DFT results

According to r2SCAN+rVV10, the Mg interstitial (Mg<sub>i</sub>) in CdZn<sub>4</sub>Te<sub>4</sub>Se [Imm2] (remark: with one Zn atom pushed out of its site) has a voltage for one added Mg atom of -0.62 V and a volume that one added Mg atom takes up of 24.9 Å³.